Calculated properties

Sn6PTe3S2 (space group C2/m)
functional: r²SCAN+rVV10
modulus of rigidity (G): 26.5 GPa
modulus of elasticity in tension: 68.4 GPa
Poisson's ratio: 0.29
crystallographic density Dx: 6.10 g/cm3
bulk modulus: 53.8 GPa
universal anisotropic index: 1.8

palladium phosphide Pd5P2 (space group C2/c)
functional: DFT-r2SCAN
modulus of rigidity (G): 32 GPa
modulus of elasticity in tension: 90 GPa

Y2AgP2O (space group C2/m)
functional: DFT-r2SCAN
modulus of rigidity (G): 36.9 GPa
modulus of elasticity in tension: 98.1 GPa
Poisson's ratio: 0.33
crystallographic density Dx: 5.39 g/cm3
bulk modulus: 91.4 GPa
universal anisotropic index: 3.1

WMoB2 (space group I-4m2)
functional: DFT-r2SCAN
modulus of rigidity (G): 218 GPa
modulus of elasticity in tension: 540 GPa
Poisson's ratio: 0.24
crystallographic density Dx: 12.1 g/cm3
bulk modulus: 342 GPa
universal anisotropic index: 0.10